PET-OMat-S (machine-learned potential) predicts that HfZrMo2O8 in Pmmm has a volume of the conventional unit cell of 128.8 Å³, a number of atoms in the cell of 12 and a volume per atom of 10.74 Å³.
r²SCAN+rVV10 predicts that C4H4O4N4 in Pna21, no. 33 has a unit cell volume of 634.9 Å³ and a number of formula units Z of 4.
AM05 predicts that fluorite CaF2 has a cell volume (Z = 4) of 161.9 Å³ and a volume per atom of 13.49 Å³.
BLYP predicts that ZnPbS2 in P-4m2, no. 115 has a unit cell volume (Z = 1) of 115.1 Å³.
PET-OMat-S (machine-learned potential) predicts that InGa4PSb4 in R3m has a unit cell volume (hexagonal axes, 30 atoms) of 883.4 Å³.
PBEsol gives ZnMgO2 in R-3m, no. 166 a cell volume V (hexagonal axes) of 114.5 Å³ and a number of formula units Z of 3.
r²SCAN+rVV10 gives BaSe2H2 in C2/c, no. 15 a unit cell volume (Z = 4) of 488.6 Å³.
PET-OMat-S (machine-learned potential) gives Co3PdNi8 in C2/m a unit cell volume of 269.2 Å³ and a number of formula units Z of 2.
PBE gives MgCd3S2Se2 in P3m1, no. 156 a unit cell volume of 216.2 Å³ and a number of formula units Z of 1.
SevenNet-0 (machine-learned potential) predicts that Ca4Sb2Se in P-6m2 (remark: doubtful: it relaxed to a cell whose proportions differ from the given one's by over 8%) has a cell volume of 245.0 Å³, a number of atoms in the cell of 7 and a volume per atom of 35.01 Å³.
PBEsol gives GaNi6Fe5 in C2/m, no. 12 a unit cell volume (24 atoms) of 261.8 Å³ and a volume per atom of 10.91 Å³.
SCAN+rVV10 gives ScPt6Zn in P4/mmm a unit cell volume of 117.3 Å³ and a number of atoms in the cell of 8.
GFN1-xTB (tight binding) gives alpha-Sn in Fd-3m, no. 227 a unit cell volume (8 atoms) of 275.5 Å³ and a volume per atom of 34.43 Å³.
r²SCANh gives gamma-In2Se3 a volume of the conventional unit cell (30 atoms) of 893.1 Å³ and a volume per atom of 29.77 Å³.
r²SCAN+D3(BJ) predicts that Ta2Hf3Se8Te2 in P3m1, no. 156 has a volume of the conventional unit cell of 371.9 Å³ and a number of formula units Z of 1.
r²SCAN+rVV10 gives ordered InTe0.5S2.5 in P-3m1, no. 164 a volume of the unit cell (8 atoms) of 223.6 Å³.
HISS predicts that MoNbCN in P21/m has a conventional cell volume (8 atoms) of 84.06 Å³ and a volume per atom of 10.51 Å³.
r²SCAN gives Ni7Li5O12 in P1, no. 1 a unit cell volume (24 atoms) of 203.0 Å³.
PBEsol gives TiMoPtNi in Pmmm a cell volume (Z = 1) of 55.17 Å³.
PBE+D3(BJ) predicts that Sb4AsTe4Br in Cm, no. 8 has a unit cell volume (Z = 2) of 602.5 Å³ and a volume per atom of 30.13 Å³.
PBE gives Ca2HgB2O6 in R-3m a cell volume V (hexagonal axes) of 420.9 Å³ and a number of formula units Z of 3.
r²SCAN+rVV10 gives InAg2SbO6 in C2/c, no. 15 a unit cell volume (Z = 4) of 511.2 Å³.
PET-MAD-S 1.6 (machine-learned potential) predicts that ordered Mg0.6Hg0.4Te in I-4m2, no. 119 has a unit cell volume of 688.8 Å³ and a number of atoms in the cell of 20.
LDA+SOC gives AuBe5-type Ni5U a unit-cell volume (24 atoms) of 288.3 Å³.